{"compound": "monoclinic Ga2O3", "system": "pair made of In at the Ga position and Ca at the Ga position", "method": "HSE06 hybrid DFT", "net spin moment at charge +1 [Bohr magnetons]": 2, "net spin moment at charge 0 [Bohr magnetons]": 1, "net spin moment at charge -1 [Bohr magnetons]": 0}
{"compound": "PtSi2", "space_group": "P4/mmm, no. 123", "method": "r2SCAN meta-GGA", "mean atomic volume [Å^3/atom]": 16}